At the r2SCAN level, Sc5Al2N7 (R-3m) (biaxially strained by +0.5% in the (0001) plane) (remark: without LO-TO splitting) shows a top zone-centre optical mode of 731 1/cm.

At the r2SCAN+rVV10 level, Ba2CaYSe4 (P2/m) shows a C44 of 46.2 GPa, a C55 of 44.8 GPa, a C66 of 31.7 GPa, a C15 of -15.9 GPa, a C25 of 16.5 GPa and a C35 of -0.4 GPa.

At the r2SCAN+U level, NaCaPuF6 (P3) shows an average Bader charge of Na of 0.91 e, an average Bader charge of Ca of 1.70 e, an average Bader charge of Pu of 2.34 e and an average Bader charge of F of -0.82 e.

According to r2SCAN, Rb5TcO4F2 (Amm2) has a hull distance of 20 meV/atom, an atomisation energy per atom of 4.01 eV atom⁻¹ and a crystal density of 3.89 g/cc.

According to r2SCAN with HSE06's shift, amorphous silicon-carbon (50 at.% Si and 50 at.% C, density 2.591 g/cm³) (remark: a learned potential made the glass; this method failed a lab check: refractive index) has a n(633 nm) of 2.956.

At the r2SCAN level, Ca2ScAu2 (P4/mbm) shows a bare Drude plasma energy of 2.70 eV, a minimum Drude plasma frequency over polarization directions of 2.48 eV, a lowest plasmon frequency of 3.98 eV, a width of the transparent window on the high-energy side of the plasmon of 0.00 eV, a plasmonic FOM (−Re ε/Im ε) at 633 nm of 0.61 and an absorptance averaged over the solar spectrum in the opaque limit of 36 %.

According to r2SCAN, Ir6Zn5Si (Immm) has a ⟨ε2^inter⟩ (800–2500 nm) of 18.

At the r2SCAN+rVV10 level, KF·4H2O (P21/c) shows a C46 of -0.4 GPa.

At the r2SCAN+rVV10 level, a film of TiAl(101) on Zr-terminated SrZrO3(101) (orthorhombic perovskite type) (remark: this method failed a lab check: a work of adhesion's change between two substrates) shows a separation work of 1.62 J/m², a work of adhesion (lesser of the work of separation and twice the metal surface energy) of 1.62 J/m² and an equilibrium contact angle of 102 °.

According to r2SCAN, the (010) facet of Y11Ni4In9 (Cmmm) (2 Y termination above Y) has a work function φ of 3.08 eV.

According to r2SCAN, SrGeRuO5 (C2/c) (300 K) has a κL,a of 5.8 W/(m K), a κ_lat (b axis) of 4.7 W/(m K) and a c-axis phonon thermal conductivity kph of 4.9 W/(m K).

According to r2SCAN, La3AgN3 (P4/mmm) has a real part of the relative permittivity at 633 nm of 5.3 and an imaginary relative permittivity (2nk) at 633 nm of 4.3.

At the PBEsol with spin–orbit coupling level, MgNi2Sn (Fm-3m) shows a resistivity ρ at 300 K of 8.4 uOhm cm.

At the r2SCAN level, NaHF2 (R-3m) shows an avg. Bader vol. (Na) of 8.1 Å^3, an avg. Bader vol. (H) of 0.9 Å^3 and an avg. Bader vol. (F) of 18.4 Å^3.

At the r2SCAN+U level, Co3V2O8 (Cmc21) shows a 0 K compliance matrix element S11 of 7.16 1/TPa, a 0 K compliance matrix element S22 of 5.90 1/TPa, a 0 K compliance matrix element S33 of 6.65 1/TPa, a 0 K compliance matrix element S12 of -1.66 1/TPa, a 0 K compliance matrix element S13 of -2.40 1/TPa and a 0 K compliance matrix element S23 of -1.90 1/TPa.

At the r2SCAN level, the (010) facet of Hf2NiSi2 (C2/m) (7.7 Å thick) shows a work function φ of 4.32 eV.